Computed values

When β-Ga2O3(100) contacted by NbRh is calculated with r²SCAN with HSE06 band edges (remark: this method failed its lab check), the electron Schottky barrier is 0.41 eV and the hole Schottky barrier is 3.78 eV.

We ran r²SCAN with hybrid band edges on the interface between a-Hf0.9Sr0.1O1.9 and 4H-SiC (remark: a learned potential made the glass; this method failed a lab check: barrier for electrons) and found that its electron tunneling barrier is 0.834 eV.